First-principles data

Formula; Symmetry; Functional; Remark; Result
BiScO3/SrHf0.5Sn0.5O3 on BaSnO3(001); -; a dielectric-dependent hybrid + spin-orbit coupling; this method failed a lab check: barrier for electrons; band offset CBM(SrHf0.5Sn0.5O3) − CBM(BiScO3) 1.881 eV
intermetallic V2Pt3; Immm, no. 71; PET-MAD-S 1.6 (machine-learned potential); -; frequency of the lowest Γ-point optical mode (negative values denote imaginary frequencies) 82.58 cm⁻¹